formula & space group & theory & min. Ga–1NN distance [angstrom] & maximum first-shell Ga–neighbour separation r$_{max}$ [angstrom] \\
\hline
CaLa2Ni4Ga2 & C2/m & r2SCAN & 2.377 & 2.529 \\